DFT results

At the HSE06 level, MnSeO3 (manganese selenite) (Pnma) shows a calculated bandgap of 4.71 eV. At the HSE06 level, C15H14Cl2 (P-1) shows a calculated bandgap of 4.47 eV.